{"compound": "HfTi2", "space_group": "P6/mmm", "method": "r2SCAN", "density [g cm⁻³]": 7.93, "energy above the convex hull of competing phases [meV per atom]": -17, "cohesive energy [eV per atom]": 5.26, "density of states at the Fermi energy [per eV per atom]": 0.57}
{"compound": "CdI2-type iron(II) bromide", "method": "PBE", "density [g cm⁻³]": 4.13, "energy above the convex hull of competing phases [meV per atom]": -3, "cohesive energy [eV per atom]": 2.99, "density of states at the Fermi energy [per eV per atom]": 0.85, "measured": "density 4.6 g/cm³, cohesive energy 3.09 eV per atom (heats of formation)"}
{"compound": "LuPaO4", "space_group": "R-3m", "method": "r2SCAN", "density [g cm⁻³]": 10.27, "energy above the convex hull of competing phases [meV per atom]": 18, "cohesive energy [eV per atom]": 7.64}
{"compound": "CrVO5", "space_group": "C2", "method": "r²SCAN+U", "density [g cm⁻³]": 3.42}
{"compound": "KCaCl3", "space_group": "Pm-3m", "method": "r²SCAN+rVV10", "density [g cm⁻³]": 2.05, "cohesive energy [eV per atom]": 3.98, "measured": "KCaCl3 (chlorocalcite, Pnma): density 2.155 g/cm³ (X-ray cell)"}
{"compound": "Ba2CdAs2", "space_group": "Cmc2_1", "method": "PBE", "density [g cm⁻³]": 5.36, "energy above the convex hull of competing phases [meV per atom]": -66, "cohesive energy [eV per atom]": 3.06}
{"compound": "(NH4)2S4", "space_group": "C2", "method": "r²SCAN+rVV10", "density [g cm⁻³]": 1.50, "energy above the convex hull of competing phases [meV per atom]": 21, "cohesive energy [eV per atom]": 3.18}
{"compound": "K2O2", "space_group": "Cmce", "system": "no spin", "method": "r2SCAN", "density [g cm⁻³]": 2.44, "cohesive energy [eV per atom]": 3.03, "measured": "K2O2 (Cmce): density 2.4 g/cm³"}
{"compound": "Na2Ba2Ir2O9", "space_group": "C2/c", "method": "r2SCAN", "density [g cm⁻³]": 7.06, "energy above the convex hull of competing phases [meV per atom]": 15, "cohesive energy [eV per atom]": 4.76}
{"compound": "Ca2GaAlSi2", "space_group": "Imm2", "method": "r²SCAN+rVV10", "density [g cm⁻³]": 3.02, "energy above the convex hull of competing phases [meV per atom]": 28, "cohesive energy [eV per atom]": 3.95, "density of states at the Fermi energy [per eV per atom]": 0.35}
{"compound": "Zr2Be2S", "space_group": "P-6m2", "method": "r2SCAN", "density [g cm⁻³]": 5.02, "energy above the convex hull of competing phases [meV per atom]": -12, "cohesive energy [eV per atom]": 5.28, "density of states at the Fermi energy [per eV per atom]": 0.63}
{"compound": "Li2FeCrO4", "space_group": "P2/c", "method": "PBE", "density [g cm⁻³]": 4.28, "energy above the convex hull of competing phases [meV per atom]": 15, "cohesive energy [eV per atom]": 4.91}
{"compound": "actinium bromide", "space_group": "P6_3/m", "method": "r²SCAN+rVV10", "density [g cm⁻³]": 5.81, "energy above the convex hull of competing phases [meV per atom]": -432, "measured": "density 5.85 g/cm³ (298 K)"}
{"compound": "BaFeO3", "space_group": "Cmcm", "method": "r²SCAN+U", "density [g cm⁻³]": 5.14, "energy above the convex hull of competing phases [meV per atom]": 121, "measured": "BaFeO3 (perovskite type): density 6.303 g/cm³ (X-ray cell volume)"}
{"compound": "fluorite-type cobalt disilicide", "space_group": "Fm-3m", "system": "-2% (001) biaxial strain", "method": "LDA", "density [g cm⁻³]": 5.256, "average nearest-neighbour interatomic distance [Å]": 2.278, "smallest first-neighbour distance of cobalt [Å]": 2.278, "d_max from Co to its first coordination shell [Å]": 2.278, "(001) out-of-plane strain [%]": 2.544, "measured": "unstrained CoSi2 (Fm-3m): density 4.9 g/cm³ (300 K)"}
{"compound": "Zr2NbIn", "space_group": "P4/mmm", "method": "r2SCAN", "density [g cm⁻³]": 7.59, "cohesive energy [eV per atom]": 5.27, "density of states at the Fermi energy [per eV per atom]": 0.875}